DFT results

| Compound | Space group | System | Method | Os isomer shift relative to a ¹⁸⁹Ir source [mm/s] |
|---|---|---|---|---|
| LuOsB4 | Pbam | 189Os Mössbauer spectrum | r2SCAN | 0.13 |
| orthorhombic Tb3Os | Pnma, orthorhombic | 189Os Mössbauer parameters | r2SCAN | -2.29 |